Calculated properties

Y6BiSb2Te3 [#12]
functional: r2SCAN+rVV10
elastic tensor component C44: 69.9 GPa
elastic tensor component C55: 30.6 GPa
elastic tensor component C66: 26.5 GPa
elastic tensor component C15: 19.8 GPa
elastic tensor component C25: -10.0 GPa
elastic tensor component C35: -7.7 GPa

La-Y-Mg compound LaY3Mg4 [#123]
functional: DFT-r2SCAN
elastic tensor component C11: 83.9 GPa
elastic tensor component C12: 1.6 GPa
elastic tensor component C13: 34.5 GPa
elastic tensor component C33: 50.8 GPa
elastic tensor component C44: 36.6 GPa
elastic tensor component C66: 7.9 GPa

Ba-Mg-Ir-Ga compound BaMg2IrGa [#123]
functional: DFT-r2SCAN
elastic tensor component C11: 150 GPa
elastic tensor component C12: 6.7 GPa
elastic tensor component C13: 10.5 GPa
elastic tensor component C33: 207 GPa
elastic tensor component C44: 16.2 GPa
elastic tensor component C66: 14.1 GPa

Y6Te3SeS2 [C2/m]
functional: r2SCAN+rVV10
elastic tensor component C11: 128 GPa
elastic tensor component C12: 49.0 GPa
elastic tensor component C13: 57.1 GPa
elastic tensor component C22: 128 GPa
elastic tensor component C23: 57.5 GPa
elastic tensor component C33: 126 GPa

Sc-Pd-In compound ScPd2In4 [#123]
functional: DFT-r2SCAN
elastic tensor component C11: 157 GPa
elastic tensor component C12: 46.1 GPa
elastic tensor component C13: 79.5 GPa
elastic tensor component C33: 122 GPa
elastic tensor component C44: 62.5 GPa
elastic tensor component C66: 23.5 GPa

barium gold scandium telluride BaAuScTe3 [#11]
functional: r2SCAN+rVV10
elastic tensor component C11: 43.5 GPa
elastic tensor component C12: 24.9 GPa
elastic tensor component C13: 35.7 GPa
elastic tensor component C22: 84.2 GPa
elastic tensor component C23: 29.7 GPa
elastic tensor component C33: 63.7 GPa

Sn2SiS4 [#14]
functional: r2SCAN+rVV10
elastic tensor component C46: 1.8 GPa

YRh4Sn3 [R-3m]
functional: DFT-r2SCAN
elastic tensor component C11: 238 GPa
elastic tensor component C12: 138 GPa
elastic tensor component C13: 106 GPa
elastic tensor component C33: 110 GPa
elastic tensor component C44: 40.3 GPa
elastic tensor component C14: 2.3 GPa

C10H6N2O2 [P-1]
functional: r2SCAN+rVV10
elastic tensor component C24: 4.2 GPa
elastic tensor component C25: -6.3 GPa
elastic tensor component C26: 2.4 GPa
elastic tensor component C34: 5.5 GPa
elastic tensor component C35: -5.6 GPa
elastic tensor component C36: -1.6 GPa

Cu4ZrTe4 [I-42m]
functional: r2SCAN+rVV10 and r2SCAN
elastic tensor component C11: 87.1 GPa
elastic tensor component C12: 42.4 GPa
elastic tensor component C13: 46.1 GPa
elastic tensor component C33: 97.2 GPa
elastic tensor component C44: 32.4 GPa
elastic tensor component C66: 39.6 GPa

scandium molybdenum oxide ScMo2O6 [#4]
functional: r2SCAN+U
elastic tensor component C11: 320 GPa
elastic tensor component C12: 185 GPa
elastic tensor component C13: 144 GPa
elastic tensor component C22: 274 GPa
elastic tensor component C23: 168 GPa
elastic tensor component C33: 360 GPa

iron vanadium oxide Fe2V2O7 [#12]
functional: r2SCAN+U
elastic tensor component C46: 3.4 GPa

Ba-Pt-Ag compound Ba2PtAg [#38]
functional: DFT-r2SCAN
elastic tensor component C44: 14.7 GPa
elastic tensor component C55: 19.1 GPa
elastic tensor component C66: 19.3 GPa

rhodium iridium silicide RhIr3Si2 [#26]
functional: DFT-r2SCAN
elastic tensor component C44: 119 GPa
elastic tensor component C55: 166 GPa
elastic tensor component C66: 116 GPa

strontium nickel iron oxide Sr4NiFe3O12 [#229]
functional: r2SCAN+U
elastic tensor component C11: 262 GPa
elastic tensor component C12: 89.7 GPa
elastic tensor component C44: 103 GPa

C10H14Br2ClN [#2]
functional: r2SCAN+rVV10
elastic tensor component C24: 4.0 GPa
elastic tensor component C25: 0.8 GPa
elastic tensor component C26: 4.3 GPa
elastic tensor component C34: 3.5 GPa
elastic tensor component C35: 0.2 GPa
elastic tensor component C36: -0.9 GPa

Ba2Ag2AsP [#187]
functional: r2SCAN+rVV10 and r2SCAN
elastic tensor component C11: 122 GPa
elastic tensor component C12: 38.5 GPa
elastic tensor component C13: 30.3 GPa
elastic tensor component C33: 77.1 GPa
elastic tensor component C44: 32.7 GPa

ZrNbO4F [#17]
functional: DFT-r2SCAN
elastic tensor component C11: 272 GPa
elastic tensor component C12: 61.6 GPa
elastic tensor component C13: 60.3 GPa
elastic tensor component C22: 379 GPa
elastic tensor component C23: 132 GPa
elastic tensor component C33: 252 GPa

CuTe2I [P21/c]
functional: r2SCAN+rVV10
elastic tensor component C46: 0.5 GPa

HfZrP2S2 [#44]
functional: DFT-r2SCAN
elastic tensor component C44: 73.1 GPa
elastic tensor component C55: 84.7 GPa
elastic tensor component C66: 64.3 GPa

Sc-Ni-Pd-Ga compound Sc2NiPdGa4 [#38]
functional: DFT-r2SCAN
elastic tensor component C11: 166 GPa
elastic tensor component C12: 110 GPa
elastic tensor component C13: 71.7 GPa
elastic tensor component C22: 203 GPa
elastic tensor component C23: 68.5 GPa
elastic tensor component C33: 203 GPa

Y4GeSb2Se [P2/m]
functional: r2SCAN+rVV10
elastic tensor component C46: 18.0 GPa

Sr(OH)Cl·4H2O [P-1]
functional: r2SCAN+rVV10
elastic tensor component C45: -0.5 GPa
elastic tensor component C46: -1.0 GPa
elastic tensor component C56: -0.5 GPa

C9H11NOS [#2]
functional: r2SCAN+rVV10
elastic tensor component C45: -0.6 GPa
elastic tensor component C46: -0.3 GPa
elastic tensor component C56: 1.5 GPa